Simulation summary

| Formula | Space group | Theory | Calculated band gap [eV] |
|---|---|---|---|
| Zn2PdLaSi | #44 | mBEEF | 0.00 |